Simulation summary

When Zr$_2$AsO$_2$ (space group No. 194) is calculated with PBE, the unit cell volume (10 atoms) is 151.2 Å³.

When ScNi4Sb (space group F-43m) is calculated with r2SCAN, the unit cell volume (24 atoms) is 320.7 Å³.

We ran HSE06 on Y2HfTiN2O4 (space group C2) and found that its unit cell volume (20 atoms) is 243.3 Å³.

When Ru$_2$B$_3$ (space group No. 194) is calculated with r2SCAN, the unit cell volume (Z = 2) is 93.50 Å³.

We ran r2SCAN+rVV10 on Sn$_2$BiNbO$_6$ (space group No. 146) and found that its unit cell volume (hexagonal axes, Z = 3) is 526.0 Å³ and its volume per atom is 17.53 Å³.

We ran r2SCAN+rVV10 on Cs$_2$SrEuBi$_2$ (space group No. 115) and found that its unit cell volume (6 atoms) is 289.3 Å³.

When lithium potassium tungstate (space group No. 82) is calculated with r2SCAN, the unit cell volume is 266.7 Å³, the number of atoms in the cell is 14 and the volume per atom is 19.05 Å³.

We ran PBEsol on CaZrNb$_2$O$_8$ (space group No. 119) and found that its unit cell volume is 328.5 Å³ and its number of atoms in the cell is 24.

When MoW$_3$ (space group No. 10) is calculated with r2SCAN, the unit cell volume is 63.41 Å³, the number of formula units Z is 1 and the volume per atom is 15.85 Å³.

When C19H13N3 (space group P-1) is calculated with r2SCAN+rVV10, the unit cell volume is 704.2 Å³ and the number of atoms in the cell is 70.

When MnAlO4 (space group I41md) is calculated with r2SCAN+U, the unit cell volume (Z = 4) is 219.4 Å³.

We ran SevenNet-0 (machine-learned potential) on beta-quartz silica and found that its unit cell volume is 126.2 Å³ and its number of formula units Z is 3.

We ran HSE06 on MgLaNi$_2$As$_2$ (space group No. 164) and found that its unit cell volume (6 atoms) is 103.0 Å³ and its volume per atom is 17.17 Å³.

We ran r2SCAN on BaAg$_2$GeSe$_2$S$_2$ (space group No. 42) and found that its unit cell volume is 808.3 Å³ and its number of formula units Z is 4.

When AuCuIn$_4$ (space group No. 123) is calculated with r2SCAN+D4, the unit cell volume (Z = 1) is 132.0 Å³.

We ran vdW-DF on VRuNi (space group No. 187) and found that its unit cell volume (3 atoms) is 39.72 Å³.

We ran r2SCAN on Pb$_5$Se$_2$Te$_3$ (space group No. 71) and found that its unit cell volume is 654.1 Å³ and its number of formula units Z is 2.

When FeP$_2$TeO$_8$ (space group No. 2) is calculated with r2SCAN+U, the unit cell volume (24 atoms) is 338.6 Å³.

We ran r2SCAN on AgTaPt2 (space group Pmm2) and found that its unit cell volume is 64.42 Å³ and its number of atoms in the cell is 4.

When Na$_2$GeO$_2$Te (space group No. 9) is calculated with r2SCAN, the unit cell volume is 506.6 Å³ and the number of formula units Z is 4.

We ran r2SCAN on TaRuAu (space group No. 107) and found that its unit cell volume is 97.96 Å³ and its number of formula units Z is 2.

We ran r2SCAN on Ti6AuSn (space group Pm-3) and found that its unit cell volume is 136.9 Å³, its number of atoms in the cell is 8 and its volume per atom is 17.11 Å³.

When La$_2$AgZn (space group No. 123) is calculated with PBE, the unit cell volume (Z = 1) is 109.4 Å³ and the volume per atom is 27.34 Å³.

When Ba(OH)$_2$·H$_2$O (space group No. 26) is calculated with r2SCAN+rVV10, the unit cell volume is 165.0 Å³ and the number of atoms in the cell is 16.

When ZnSc2O4 (space group Fd-3m) is calculated with r2SCAN+rVV10, the unit cell volume is 659.7 Å³ and the number of atoms in the cell is 56.

When Nb5Pb3 (space group Cmmm) is calculated with r2SCAN, the unit cell volume is 325.1 Å³ and the number of atoms in the cell is 16.

When Sc3AuGa3Si2 (space group P-62m) is calculated with r2SCAN-L, the unit cell volume (9 atoms) is 156.6 Å³ and the volume per atom is 17.40 Å³.

We ran optB86b-vdW on lead(IV) iodide (space group No. 121) and found that its unit cell volume is 439.2 Å³ and its number of formula units Z is 2.

When BaZrPb$_2$O$_6$ (space group No. 99) is calculated with SevenNet-l3i5 (machine-learned potential) (remark: doubtful: it relaxed to a cell whose proportions differ from the given one's by over 8%), the unit cell volume is 167.0 Å³ and the number of atoms in the cell is 10.

We ran PBE on Cd$_2$SeTe (space group No. 160) and found that its unit cell volume (hexagonal axes) is 401.4 Å³, its number of formula units Z is 3 and its volume per atom is 33.45 Å³.

We ran PBE on MgCdZnO$_3$ (space group No. 156) and found that its unit cell volume is 167.1 Å³ and its number of atoms in the cell is 12.

When δ-yttrium sulfide is calculated with r2SCAN, the unit cell volume (30 atoms) is 717.6 Å³.